Computed values

[r2SCAN+rVV10] Na8LiV4Mn3H24 (Pm-3m): atomic volume = 10.1 Å³ per atom
[r2SCAN with spin–orbit coupling] paraelectric hexagonal GaYO3, holes: thermoelectric power at 600 K and a carrier density of 1e+18 cm⁻³ = 723 μV/K, thermoelectric power at 600 K and a carrier density of 1e+19 cm⁻³ = 525 μV/K, thermoelectric power at 600 K and a carrier density of 1e+20 cm⁻³ = 332 μV/K, thermoelectric power at 600 K and a carrier density of 1e+21 cm⁻³ = 173 μV/K
[r2SCAN+U] manganese metasilicate (C2/c), neutral manganese monovacancy (V_Mn), Wyckoff position 4e at (0, 0.74, 0.25), Mn-rich limit: ΔE_f = 4.06 eV
[DFT (r2SCAN)] Ni3V (Pmmn): second-order elastic constant C44 = 90.3 GPa, second-order elastic constant C55 = 80.3 GPa, second-order elastic constant C66 = 49.0 GPa
[DFT (r2SCAN)] NiSc3Si2 (Pnma): resistivity–mean free path product along the worst axis = 59.1 ×10⁻¹⁶ Ω m²
[DFT (r2SCAN)] AuK3O2 (P4_2/mnm): d_NN(Au–O) = 1.99 Å, d_NN(K–O) = 2.44 Å
[hybrid DFT (HSE06)] C2H2CdClN3 (C2/c): calculated band gap = 5.04 eV
[DFT (r2SCAN)] metanatrolite (Na2Al2Si3O10) (C2): maximum longitudinal piezoelectric stress coefficient = 0.25 C m⁻², maximum longitudinal piezoelectric strain coefficient = 4.9 pC/N, maximum shear piezoelectric charge constant = 10.8 pC/N, magnitude of the hydrostatic piezoelectric coefficient d_h = 1.2 pC/N, maximum g_33 over all directions = 68.4 mV m/N, largest squared electromechanical coupling coefficient for thickness vibration = 1.1 %
[r2SCAN+rVV10] NdPrK2Se4 (P2/m) (remark: 4f levels left out): hull distance = 0.0 meV per atom, D_calc = 4.59 g/cm³
[HISS] In2Pd4Zr3 (P-3m1), under an applied pressure of 6 GPa: near-Fermi-level density of states (DOS, window half-width ≈ 0.2 eV) = 0.338 states/eV per atom
[r2SCAN+rVV10] Sc3SbTe2 (Immm): second-order elastic constant C44 = 24.9 GPa, second-order elastic constant C55 = 68.5 GPa, second-order elastic constant C66 = 24.4 GPa
[DFT (r2SCAN)] Ga6Ag (P4/mmm): L* (CIELAB colour) = 93, CIELAB a* = -1, CIE b* = -1, C* (CIELAB color) = 1